With HISS+SOC, we obtain for Mg2Zn3Se2Te3 in R3m a calculated minimum vertical band gap of 1.617 eV and a harmonic mean of the directional hole effective masses of 0.302 m0. Calculations on MgNi in P63/mmc with r2SCAN meta-GGA yield a calculated energy gap of 0.00 eV. Calculations on Hf2Cu2Zn in P4/mbm with r2SCAN meta-GGA yield a plasma frequency of 3.55 eV, a √⟨v_F²⟩ of 3.63 ×10⁵ m/s, a ρ·λ of 15.2 ×10⁻¹⁶ Ω m², a minimum plasma frequency of 2.35 eV, a maximum Drude plasma frequency of 5.18 eV and a product of resistivity and electron mean free path along the most favourable axis of 7.55 ×10⁻¹⁶ Ω m². Calculations on C7H11NO7 in P21 with r²SCAN+rVV10 yield a B/G of 2.47, a longitudinal sound velocity of 4.31 km/s, a transverse elastic wave velocity vt of 2.21 km/s, an average acoustic velocity of 2.48 km/s, a ΘD of 363 K and a κph,min of 1.2 W/(m K). With r²SCAN+D3, we obtain for amorphous germanium-antimony-tellurium-selenium (34 at.% Ge, 16 at.% Sb, 42 at.% Te and 8 at.% Se) (remark: a learned potential made the glass) an energy of formation of 0.012 eV/atom. With r²SCAN+rVV10, we obtain for AcTeBr in Pnma a mean Bader charge on actinium atoms of 2.02 e, a mean Bader charge on tellurium atoms of -1.24 e and a mean Bader charge on bromine atoms of -0.78 e. With HSE06 hybrid DFT, we obtain for CsMg4PAs2 in P4/mmm (-2% biaxial strain in the (100) plane) a calculated energy gap of 1.83 eV. Calculations on YVF7 in P21/c with r²SCAN+U yield a stiffness matrix element C44 of 68.0 GPa, a stiffness matrix element C55 of 42.6 GPa, a stiffness matrix element C66 of 42.5 GPa, a stiffness matrix element C15 of 12.0 GPa, a stiffness matrix element C25 of -22.6 GPa and a stiffness matrix element C35 of -10.7 GPa. With r²SCAN with HSE06 band edges, we obtain for O-site N (NO) in cubic perovskite strontium metasilicate (in the growth that favours it most) a formation energy (charge +1, Fermi level at VBM) of 1.11 eV, a formation energy (charge 0, Fermi level at VBM) of 2.42 eV and a formation energy (charge -1, Fermi level at VBM) of 4.59 eV. Calculations on Ca2Pt2Ga3Sn in Cm with r2SCAN meta-GGA yield a stiffness matrix element C11 of 105 GPa, a stiffness matrix element C12 of 53.9 GPa, a stiffness matrix element C13 of 33.7 GPa, a stiffness matrix element C22 of 166 GPa, a stiffness matrix element C23 of 85.0 GPa and a stiffness matrix element C33 of 107 GPa. Calculations on a statistically disordered mixed crystal of WxHf1−xSe2 (x = 0.75) in P63/mmc with r²SCAN+rVV10 yield an enthalpy of mixing of 65.4 meV atom⁻¹, an interaction parameter Ω of 1.046 eV per shared site, a net magnetic spin moment μ_spin of 0.00 μ_B/atom, a density of 8.72 g/cm3 and a relative excess volume V^E/V_Vegard of -0.8 %. With MACE-MPA-0 (machine-learned potential), we obtain for Zr3Ta5N8 in Amm2 a lowest Γ-point phonon frequency excluding acoustic modes (imaginary reported as negative) of 91.96 1/cm. With r2SCAN meta-GGA, we obtain for RhAgIn2 in P4/mmm a rhodium electric field gradient (Vzz) of 1.43 ×10²¹ V/m², a ηQ(Rh) of 0.00, a silver electric field gradient (Vzz) of 1.42 ×10²¹ V/m², a ηQ(Ag) of 0.00, an indium electric field gradient (Vzz) of 1.40 ×10²¹ V/m² and a ηQ(In) of 0.00. Calculations on the (001) surface plane of La3NPBi in P21/m (9.3 Å film) with r2SCAN meta-GGA yield an average nearest-neighbor distance of 2.636 angstrom, a distance between the top and bottom atomic planes of the slab of 6.497 angstrom and a shortest nearest-neighbor distance of 2.170 angstrom. With r²SCAN+rVV10, we obtain for BaLaAgSe2S in Cmcm (remark: without LO-TO splitting) a highest-frequency Γ mode without LO–TO splitting of 265 1/cm. With r²SCAN+rVV10, we obtain for Pt(111) in contact with β-gallia-structured Ga2O3(010) (remark: this method failed a lab check: a work of adhesion's change between two substrates) an ideal work of separation (W_sep) of 1.77 J m-2, a work of adhesion (limited to the metal's work of cohesion) of 1.77 J m-2 and a contact angle of 99 °. With vdW-DF3-opt2, we obtain for TiMoSSe3 in P3m1 (-0.8% biaxial strain in the (0001) plane) a D(E) averaged from about 0.2 eV below to about 0.2 eV above EF of 0.299 states/eV per atom, a strain energy Es of 1.664 meV atom⁻¹ and a mean biaxial stress (tension positive) of -1.601 GPa. Calculations on the (021) surface of alpha-PbO2-type SnO2 in Pbcn with r2SCAN meta-GGA yield a specific surface energy of 1.55 J m-2. Calculations on TlVSbI6 in P312 with HSE06 hybrid DFT yield a calculated energy gap of 2.43 eV. Calculations on Ba2MgPt3Sn4 in P-4m2 with r2SCAN meta-GGA yield a C_abs/V of a small sphere in water (400–700 nm) of 26 μm²/μm³ and a C_abs/V of a small sphere in water (700–1350 nm) of 7.2 μm²/μm³. Calculations on Cu2MoSe4 in I-42m (at 600 K) with r²SCAN+rVV10 yield a median group velocity of heat-carrying phonons along the direction of lowest thermal conductivity of 1.2 km/s and a median phonon scattering time for heat-carrying modes in the direction of poorest heat conduction of 22 ps. With r²SCAN+rVV10, we obtain for amorphous Si52Al28P20 oxide (remark: a learned potential made the glass; this method failed its lab check; its conductivities tend to be low) a vibrational thermal conductivity at 600 K in the Allen–Feldman model of 1.03 W/(m K). Calculations on Ca-site Li (LiCa) in rhombohedral tricalcium silicate in R3m (site 9b at 0.18 0.82 0.55) with DD-RSH-CAM (remark: further charges may be stable; The perfect crystal gains by a distortion that a defect or a carrier set off in another calculation, so it is probably unstable at 0 K, and these numbers are for the undistorted form) yield a charge-state transition level (-1/0) referenced to the VBM of 2.27 eV and a charge-state transition level (-1/0) under the CBM of 4.40 eV. With r²SCAN + spin-orbit coupling, we obtain for holes in Zn2Sn2Sb3P in C2 (remark: The undoped crystal's own electrons and holes change the coefficient by 10 μV/K or more up to 10¹⁹ per cm³ at 600 K and up to 10¹⁹ at 900 K, and the second set's often at heavier doping and lower temperature too. Those values, of which some even have their sign reversed, hang on the gap, and on giving electrons and holes the same relaxation time. r2SCAN usually makes a gap too narrow. HSE06 gives these bands a gap of 0.55 eV) a thermoelectric power (TEP) at 300 K with doping of 1e+18 per cubic centimetre of 311 μV K⁻¹, a thermoelectric power (TEP) at 300 K with doping of 1e+19 per cubic centimetre of 156 μV K⁻¹ and a thermoelectric power (TEP) at 300 K with doping of 1e+20 per cubic centimetre of 75 μV K⁻¹.